First-principles data

La₄Ni₃Si [Pmm2] by r²SCAN → CIELAB lightness L* 78, CIELAB a* 0.00, b* 1, CIELAB chroma 1